With r2SCAN meta-GGA, we obtain for Al₄ScY in Pmma, #51 a cell volume (12 atoms) of 229.1 Å³. Calculations on ZnCd₂SSe₂ in Cmc2₁, #36 with SevenNet-0 (machine-learned potential) yield a volume of the unit cell of 633.2 Å³ and a number of formula units Z of 4.